Within DFT (r2SCAN), the Mn$_{3}$V(PO$_{4}$)$_{6}$(01$\bar{1}$2) surface in R3 (terminated by a half-occupied layer of O, with O beneath) is found to have a surface energy γ̄ (mean of top and bottom surfaces) of 0.64 J m⁻² and an average of the principal surface stresses (mean of both faces, tension positive) of 0.9 N/m. Within r²SCAN+rVV10, the chromium niobium selenide CrNbSe$_{4}$ in P2/m is found to have a bulk modulus B$_{0}$ of 34 GPa. the plutonium osmium boride PuOsB$_{4}$ in Cmmm was studied in DFT (r2SCAN), where its second-order elastic constant C$_{44}$ equals 226 GPa, its second-order elastic constant C$_{55}$ equals 193 GPa and its second-order elastic constant C$_{66}$ equals 209 GPa. Within DFT (r2SCAN), the (110) facet of aluminum tin oxide Al$_{2}$SnO$_{5}$ in Cmcm is found to have a γ$_{surf}$ of 1.1 J m⁻². Cd$_{2}$Zn$_{2}$S$_{3}$Te in P3m1 was studied in DFT (PBEsol) (remark: doubtful), where its c-axis lattice thermal conductivity at 300 K equals 1.030 W/mK. Within r²SCAN + SOC, PtH$_{2}$Br$_{4}$ in P$\bar{1}$ is found to have a VB spin splitting of 0.00 meV, a k-linear spin-splitting coefficient of the valence band of 0.00 eV Å, a conduction-band spin splitting of 0.00 meV and a k-linear conduction-band spin-splitting coefficient of 0.00 eV Å. the Ca-Y-Au-Ga compound CaYAu$_{2}$Ga$_{4}$ in Amm2 was studied in HISS, where its near-Fermi-level density of states (DOS, window half-width ≈ 0.2 eV) equals 0.174 states/eV per atom. A V$_{Ti}$ center in Ti-Fe-Ir-Al compound TiFeIrAl in F$\bar{4}$3m was studied in r²SCAN with HSE06 band edges, where its number of unpaired spins in charge state -2 equals 2 and its number of unpaired spins in charge state -4 equals 0.00. A Zn$_{Si}$ center in wurtzstannite Cu$_{2}$ZnSiSe$_{4}$ was studied in r²SCAN with HSE06 band edges (remark: further charges may be stable), where its (0/-1) charge transition level above the VBM equals 0.09 eV, its (0/-1) charge transition level below the CBM equals 1.58 eV, its (-1/-2) charge transition level above the VBM equals 0.41 eV and its (-1/-2) charge transition level below the CBM equals 1.26 eV. the palladium nickel indium antimonide PdNi$_{2}$InSb in P3m1 (+3% biaxial strain in the (0001) plane, other dimensions held) was studied in hybrid DFT (HSE06), where its near-Fermi-level density of states (DOS, window half-width ≈ 0.2 eV) equals 0.401 states/eV per atom, its E$_{strain}$ equals 28.93 meV/atom and its mean biaxial stress (tension positive) equals 8.625 GPa. Within Boltzmann equation in r²SCAN+rVV10, with Pd's mass set to 195.1, the copper palladium oxide CuPd$_{2}$O$_{3}$ in Cccm (temperature: 300, mass of: Pd, mass: 195.1) (remark: without scattering by spins) is found to have a directionally averaged κ$_{L}$ at 300 K from the r2SCAN phonon BTE with one element's mass altered of 44.70 W/mK, a maximum directional κ$_{L}$ at 300 K from the r2SCAN phonon Boltzmann transport equation with one element's mass modified of 50.60 W/mK, a κ$_{lat}$ along the lowest-conductivity axis (T = 300 K, BTE, r²SCAN, mass of one atomic species changed) of 34.37 W/mK, a lattice thermal conductivity anisotropy κ$_{max}$/κ$_{min}$ at 300 K with one element's mass changed (BTE, r2SCAN) of 1.47, a r2SCAN BTE isotope-pure κ$_{ph}$ at T = 300 K, averaged over directions, with one element assigned a different mass of 49.15 W/mK and a BTE-calculated LTC along the a axis at 300 K using r2SCAN with one element assigned a different mass of 34.37 W/mK. Within SOGGA11, the Cu-Ni-Al compound Cu$_{4}$NiAl$_{5}$ in P4/mmm is found to have a near-Fermi-level density of states (DOS, window half-width ≈ 0.2 eV) of 0.246 states/eV per atom. LuSBr in Pmmn (at 300 K) was studied in r²SCAN+rVV10, where its κ$_{L}$ ∥ a (within one 100 nm grain) equals 4.8 W/mK, its b-axis lattice thermal conductivity of a single 100 nm grain equals 4.1 W/mK and its lattice thermal conductivity κ$_{L}$ of an individual 100 nm crystallite along the c axis equals 0.50 W/mK. Ag2InAsTe4 in I-4 was studied in r²SCAN+rVV10, where its electron effective mass in the ab plane equals 0.42 m₀ and its electron effective mass along the c axis equals 0.30 m₀. the silver tantalum sulfide Ag$_{7}$TaS$_{6}$ in Cm was studied in DFT (r2SCAN), where its effective mass of holes at 11° to the ab-plane normal equals 0.48 m₀, its m* of holes at 11° from the a-axis equals 2.3 m₀ and its hole effective mass along the b axis equals 2.8 m₀. C$_{13}$H$_{22}$O in P2$_{1}$ was studied in r²SCAN+rVV10, where its mean Bader charge on carbon atoms equals 0.08 e, its mean Bader charge on hydrogen atoms equals 0.01 e and its mean Bader charge on oxygen atoms equals -1.23 e.